DFT results

Calculations on YIr4B4 (P42/n) with r2SCAN meta-GGA yield a volume of the conventional unit cell of 229.0 Å³ and a number of formula units Z of 2.
With r2SCAN+D3(BJ), we obtain for C12H4F4Cl2Se2 (P-1) a unit cell volume of 319.1 Å³, a number of formula units Z of 1 and a volume per atom of 13.30 Å³.
Calculations on Cu2Mg6Sr (P4/mmm) with r2SCAN meta-GGA yield a unit cell volume of 200.4 Å³ and a number of atoms in the cell of 9.
Calculations on Tl4GeS4 (Cc) with r2SCAN+rVV10 yield a unit cell volume of 982.8 Å³, a number of atoms in the cell of 36 and a volume per atom of 27.30 Å³.
With r2SCANh, we obtain for GaCsTe2 (P6_3mc) a unit cell volume (24 atoms) of 1041 Å³.
Calculations on Heusler GaVNi2 with MS2 yield a unit-cell volume of 188.3 Å³ and a number of formula units Z of 4.
With r2SCAN meta-GGA, we obtain for CuSi2 (P-3m1) a unit-cell volume of 1289 Å³ and a number of formula units Z of 26.
Calculations on GaScTe3 (Cmc2_1) with HSE06+D3(BJ) yield a unit cell volume (Z = 4) of 583.2 Å³.
Calculations on ThMnI6 (R3) with r2SCAN+rVV10 yield a cell volume (hexagonal axes, Z = 3) of 982.6 Å³.
Calculations on Ag2HfSO6 (Fm-3m) with HSE06 hybrid DFT yield a unit cell volume of 414.5 Å³ and a number of atoms in the cell of 40.
Calculations on γ-WFe2O6 with r2SCAN+U yield a cell volume (36 atoms) of 388.8 Å³.
With rSCAN, we obtain for GeSb2Te4 (GST124) (I-4m2) a unit cell volume of 447.1 Å³ and a number of formula units Z of 2.
Calculations on ordered In0.5Al0.5N (Pmn2_1) with DFT (PBEsol) yield a unit cell volume of 101.9 Å³, a number of atoms in the cell of 8 and a volume per atom of 12.73 Å³.
With r2SCAN meta-GGA, we obtain for Zn7Ba3O10 (Pnnm) a cell volume V of 1091 Å³ and a number of formula units Z of 4.
Calculations on GaGeCO6 (Cmce) with r2SCAN+rVV10 yield a unit-cell volume of 1716 Å³ and a number of atoms in the cell of 144.
With optPBE-vdW, we obtain for CdFrI3 (Pm-3m) a volume of the conventional unit cell of 221.7 Å³ and a number of atoms in the cell of 5.
With DFT (PBEsol), we obtain for In3Fe (P4_2/mnm) a conventional cell volume (16 atoms) of 325.1 Å³ and a volume per atom of 20.32 Å³.
With r2SCAN meta-GGA, we obtain for CoFeSi4 (R-3m) a unit cell volume (hexagonal axes) of 227.1 Å³, a number of atoms in the cell of 18 and a volume per atom of 12.62 Å³.
Calculations on BAl3N2P2 (P3m1) with DFT (PBEsol) yield a cell volume V of 112.7 Å³, a number of formula units Z of 1 and a volume per atom of 14.08 Å³.
With r2SCAN meta-GGA, we obtain for KCl2 (C2/m) a cell volume V of 385.4 Å³, a number of formula units Z of 4 and a volume per atom of 32.12 Å³.
Calculations on V5GeSi2 (I4/mcm) with r2SCAN meta-GGA yield a unit cell volume (32 atoms) of 423.7 Å³.
With r2SCAN+U, we obtain for ThCu6O8 (Fm-3m) a unit cell volume of 838.2 Å³, a number of formula units Z of 4 and a volume per atom of 13.97 Å³.
With r2SCAN meta-GGA, we obtain for HfSiCSn (P3m1) a volume of the conventional unit cell (Z = 1) of 75.05 Å³.
With MACE-MPA-0 (machine-learned potential), we obtain for NbTaNa2O6 (R-3) a cell volume V (hexagonal axes) of 369.3 Å³ and a number of formula units Z of 3.